compound; symmetry; case; method; remark; result
Cu3Ga3SiSe8; P-4; point defect N_Se, Wyck. 4h, x/a = 0.25, y/b = 0.25, z/c = 0.39; r²SCAN with HSE06 band edges; further charges may be stable; "zero-phonon line for electron capture in charge state 0 1.60 eV; Franck–Condon shift for electron capture at charge 0 0.14 eV; average phonon energy ⟨ħω⟩ for electron trapping at a defect of charge 0 58 meV; classical energy barrier to non-radiative electron capture by the defect in charge state 0 3.86 eV; PL peak position for radiative electron capture by the 0 charge state 1.46 eV; PL band width W(300 K) for electron capture by the 0 state 0.23 eV"
P21/m Ta2Se3(10-1) on P21/m TiS3(001); -; -; r²SCAN+rVV10; this method failed a lab check: work of separation; work per unit area to separate the interface into two free surfaces 0.35 J/m^2
Cu2Al2Te3S; C2; -; r²SCAN+rVV10 shifted to the HSE06 gap; -; "calculated excess of the optical onset over the energy gap 0.25 eV; optical absorption edge at 10 μm⁻¹ (direct transitions only) 3.12 eV; α_direct at λ = 589 nm 0.22 per μm; limiting efficiency of a 0.5-micrometre-thick solar cell based on the direct absorption spectrum 14.4 %"
2H-CuGaO2; P63/mmc; hole transport; HSE06 + SOC; -; "thermopower at 900 K for a doping level of 1e+18 cm⁻³ 888 μV/K; thermopower at 900 K for a doping level of 1e+19 cm⁻³ 690 μV/K; thermopower at 900 K for a doping level of 1e+20 cm⁻³ 491 μV/K; thermopower at 900 K for a doping level of 1e+21 cm⁻³ 290 μV/K"
CdSnBr6; R-3; -; SevenNet-l3i5 (machine-learned potential); -; "c44 10.04 GPa; Poisson's ratio (Voigt–Reuss–Hill average) 0.298; polycrystalline longitudinal sound velocity 2.462 km s⁻¹; S-wave velocity of the polycrystalline material 1.322 km s⁻¹; θD^el 139.2 K"
C24H26Br2Si2; P-1; -; r²SCAN+rVV10; -; "K/G 2.30; longitudinal sound velocity vL 3.23 km s⁻¹; shear wave velocity 1.70 km s⁻¹; average speed of sound 1.90 km s⁻¹; Debye temperature (ΘD) 254 K; minimum lattice thermal conductivity 0.75 W/mK"
rubidium gadolinium sulfide RbGdS2; R-3m; -; r²SCAN+rVV10; -; "dNN(Gd–S) 2.79 angstrom; dNN(Rb–S) 3.31 angstrom"
intermetallic V2RhPd2Pt; Pmc21; -; r²SCAN; -; "mean net atomic charge of V from Bader analysis 1.22 e; mean net atomic charge of Rh from Bader analysis -0.46 e; mean net atomic charge of Pd from Bader analysis -0.52 e; mean net atomic charge of Pt from Bader analysis -0.94 e"
copper magnesium tin selenide Cu2MgSnSe4; I-4; point defect H_i, Δμ at the growth limit of lowest defect ΔHf; r²SCAN with HSE06 band edges; further charges may be stable; "formation energy (charge +1, Fermi level at VBM) 0.95 eV; formation energy (charge -1, Fermi level at VBM) 2.83 eV"
silver vanadium fluoride Ag7VF12; R-3; -; r²SCAN; -; magnetic moment per atom 0.00 μB per atom
Be3CdS2Se2; R3m; -; PBEsol; without LO-TO splitting; top zone-centre optical mode 613 1/cm
intermetallic Sc4Co3Ga16; P4/mmm; -; r²SCAN; -; "interband contribution to ε2 at 3 eV 22; interband contribution to ε2 at 5 eV 10"